First-principles data

formula; symmetry; functional; remark; result
zirconium triselenide; P21/m; HSE06 with spin–orbit coupling; -; "thermoelectric power of the undoped crystal along its lowest-resistivity direction at 600 K -898 uV/K; thermoelectric power of the undoped crystal along its lowest-resistivity direction at 900 K -666 uV/K; undoped Seebeck coefficient along the second-best conducting direction at 600 K 878 uV/K; undoped Seebeck coefficient along the second-best conducting direction at 900 K 615 uV/K; zero-doping Seebeck coefficient at 600 K in the third most conductive principal direction -9 uV/K; zero-doping Seebeck coefficient at 900 K in the third most conductive principal direction 69 uV/K"
Ba2Ge; Pnma; HSE06 with spin–orbit coupling; -; "intrinsic a-axis thermopower at 300 K -345 uV/K; intrinsic a-axis thermopower at 600 K -151 uV/K; intrinsic a-axis thermopower at 900 K -102 uV/K; Seebeck tensor component Sbb at 300 K without doping 78 uV/K; Seebeck tensor component Sbb at 600 K without doping 49 uV/K"
tungstenite (tungsten disulfide); P63/mmc; HSE06 with spin–orbit coupling; -; intrinsic thermopower at 900 K -96 uV/K
CdGaPS; R3m; r²SCAN with spin–orbit coupling; -; "intrinsic a-axis thermopower at 900 K -465 uV/K; intrinsic Scc(900 K) -768 uV/K"
ordered Mg0.5Hg0.5Se; R3m; r²SCAN with spin–orbit coupling; The undoped crystal's own electrons and holes change the coefficient by 10 μV/K or more up to 10¹⁸ per cm³ at 600 K and up to 10¹⁹ at 900 K, and the second set's often at heavier doping and lower temperature too. Those values, of which some even have their sign reversed, hang on the gap, and on giving electrons and holes the same relaxation time. r2SCAN usually makes a gap too narrow. HSE06 gives these bands a gap of 1.00 eV; "intrinsic a-axis thermopower at 300 K -681 uV/K; intrinsic a-axis thermopower at 600 K -358 uV/K; intrinsic a-axis thermopower at 900 K -238 uV/K; intrinsic Scc(300 K) -970 uV/K; intrinsic Scc(600 K) -501 uV/K; intrinsic Scc(900 K) -346 uV/K"
CaIn2; P63/mmc; r²SCAN with spin–orbit coupling; The undoped crystal's own electrons and holes change the coefficient by 10 μV/K or more up to 10²⁰ per cm³ at 300 K, up to 10²¹ at 600 K and up to 10²¹ at 900 K, and the second set's often at heavier doping and lower temperature too. Those values, of which some even have their sign reversed, hang on the overlap, and on giving electrons and holes the same relaxation time. r2SCAN can close a real gap. HSE06 gives these bands no gap; "intrinsic thermopower at 300 K -14 uV/K; intrinsic thermopower at 600 K -28 uV/K; intrinsic thermopower at 900 K -38 uV/K"
CuAu-I Ga0.5Al0.5As; -; r²SCAN with spin–orbit coupling; -; intrinsic thermopower at 900 K -388 uV/K
SrLaCuTe2S; Cmcm; r²SCAN with spin–orbit coupling; The undoped crystal's own electrons and holes change the coefficient by 10 μV/K or more up to 10¹⁸ per cm³ at 900 K, and the second set's often at heavier doping and lower temperature too. Those values hang on the gap, and on giving electrons and holes the same relaxation time. r2SCAN usually makes a gap too narrow. HSE06 gives these bands a gap of 1.07 eV; "intrinsic thermopower at 600 K -129 uV/K; intrinsic thermopower at 900 K -131 uV/K"
Bi4GeSe7; P-3m1; r²SCAN with spin–orbit coupling; The undoped crystal's own electrons and holes change the coefficient by 10 μV/K or more up to 10¹⁸ per cm³ at 300 K, up to 10¹⁹ at 600 K and up to 10²⁰ at 900 K, and the second set's often at heavier doping and lower temperature too. Those values, of which some even have their sign reversed, hang on the gap, and on giving electrons and holes the same relaxation time. r2SCAN usually makes a gap too narrow. HSE06 gives these bands a gap of 0.23 eV; intrinsic thermopower at 300 K -74 uV/K
PtGeSe3; C2/m; r²SCAN with spin–orbit coupling; The undoped crystal's own electrons and holes change the coefficient by 10 μV/K or more up to 10¹⁸ per cm³ at 900 K, and the second set's often at heavier doping and lower temperature too. Those values hang on the gap, and on giving electrons and holes the same relaxation time. r2SCAN usually makes a gap too narrow. HSE06 gives these bands a gap of 1.34 eV; "thermoelectric power of the undoped crystal along its lowest-resistivity direction at 600 K -223 uV/K; thermoelectric power of the undoped crystal along its lowest-resistivity direction at 900 K -146 uV/K; undoped Seebeck coefficient along the second-best conducting direction at 600 K -498 uV/K; undoped Seebeck coefficient along the second-best conducting direction at 900 K -351 uV/K; zero-doping Seebeck coefficient at 600 K in the third most conductive principal direction -187 uV/K; zero-doping Seebeck coefficient at 900 K in the third most conductive principal direction -231 uV/K"
CsGa3; I-4m2; r²SCAN with spin–orbit coupling; The undoped crystal's own electrons and holes change the coefficient by 10 μV/K or more up to 10¹⁹ per cm³ at 600 K and up to 10²⁰ at 900 K, and the second set's often at heavier doping and lower temperature too. Those values hang on the gap, and on giving electrons and holes the same relaxation time. r2SCAN usually makes a gap too narrow. HSE06 gives these bands a gap of 0.43 eV; "intrinsic thermopower at 300 K 43 uV/K; intrinsic thermopower at 600 K 50 uV/K; intrinsic thermopower at 900 K 29 uV/K"
Zr2TiNi3PdAs4; Pm; r²SCAN with spin–orbit coupling; The undoped crystal's own electrons and holes change the coefficient by 10 μV/K or more up to 10²⁰ per cm³ at 300 K, up to 10²¹ at 600 K and up to 10²¹ at 900 K, and the second set's often at heavier doping and lower temperature too. Those values, of which some even have their sign reversed, hang on the overlap, and on giving electrons and holes the same relaxation time. r2SCAN can close a real gap. HSE06 gives these bands no gap; "thermoelectric power of the undoped crystal along its lowest-resistivity direction at 300 K 9 uV/K; thermoelectric power of the undoped crystal along its lowest-resistivity direction at 600 K 25 uV/K; thermoelectric power of the undoped crystal along its lowest-resistivity direction at 900 K 30 uV/K; undoped Seebeck coefficient along the second-best conducting direction at 300 K -25 uV/K; undoped Seebeck coefficient along the second-best conducting direction at 600 K -49 uV/K; undoped Seebeck coefficient along the second-best conducting direction at 900 K -52 uV/K"